Simulation summary

Task: estimate the r2SCAN result for a (101) slab of orthorhombic PbO2 (lead dioxide) (space group Pnma) (terminated by O over Pb).
Answer: outer atoms move out from slab middle (O) 0.29 Å